Mg4MnTe4Se (I-4, no. 82)
functional: r²SCAN+rVV10
E_f: -1.00 eV per atom

Cd3HgMn2Te6 (P3m1, no. 156)
functional: GGA-PBEsol
remark: not the ground state
net magnetization: 0.83 μB/atom

Zn2Ni3O8 (C2/m, no. 12)
functional: r²SCAN+U
mean atomic volume: 9.7 Å³ per atom

Al2AsSb (11-20) (P3m1, no. 156), film thickness 4.2 Å
functional: GGA-PBEsol
surface electron affinity χ: 3.82 eV

Li3Sr2PaSe6 (C2/m, no. 12)
functional: r²SCAN+rVV10
Vzz(Sr): 1.76 ×10²¹ V/m²
quadrupole asymmetry parameter for strontium: 0.63
absolute value of the nuclear quadrupole coupling constant of strontium: 13.0 MHz
highest ν_NQR(Sr): 2.09 MHz
Vzz(Pa): -0.86 ×10²¹ V/m²
quadrupole asymmetry parameter for protactinium: 0.04

BaCeCuSeS2 (Cmcm)
functional: r²SCAN+rVV10 shifted to the HSE06 gap
refractive index at 589 nm for light polarized along a: 2.40
nb(589 nm): 2.30
refractive index along the c axis at 589 nm: 2.40

Na2PaBr6 (P-31c, no. 163)
functional: r²SCAN+rVV10
DOS effective mass md* of the conduction band: 23 mₑ
effective DOS Nc (T = 300 K): 2.7e+21 cm⁻³
energy difference from the first conduction band to the next with the same spin: 0.00 eV
spin splitting between the conduction band edges: 0.38 eV
hole density-of-states effective mass: 25 mₑ
300 K effective density of valence-band states NV: 3.1e+21 cm⁻³

CaLa3Ir8 (R3m, no. 160)
functional: r2SCAN meta-GGA
ωp: 2.61 eV
√⟨v_F²⟩: 2.49 ×10⁵ m/s
interconnect figure of merit ρλ: 19.5 ×10⁻¹⁶ Ω m²
ωp,min: 2.44 eV
ωp,max: 2.70 eV
ρ × λ (best axis): 18.3 ×10⁻¹⁶ Ω m²

K2B4O5(OH)4·H2O (P-1, no. 2)
functional: r2SCAN meta-GGA
K 3p orbital occupancy per atom: 6.0
band center ε_3p − E_VBM of occupied K states: -10.92 eV
H 1s orbital occupancy per atom: 0.4
band center ε_1s − E_VBM of occupied H states: -6.11 eV
B 2p orbital occupancy per atom: 1.1
band center ε_2p − E_VBM of occupied B states: -4.75 eV

SrOs3PtSb12 (13-41) (R-3, no. 148)
functional: r2SCAN meta-GGA
remark: may be polar
surface energy per unit area: 1.11 J/m2

Sr4Se3S (P4/mmm, no. 123), native S interstitial (S_i)
functional: r²SCAN+rVV10 with HSE06 band edges
(+1/0) level relative to the valence band maximum: 0.18 eV
(+1/0) level's depth below the conduction band minimum: 2.92 eV
(0/-2) level relative to the valence band maximum: 2.84 eV
(0/-2) level's depth below the conduction band minimum: 0.27 eV

YAl3(BO3)3(OH)3 (R3, no. 146)
functional: r²SCAN+rVV10
density: 3.60 g cm⁻³
atomisation energy per atom: 6.19 eV per atom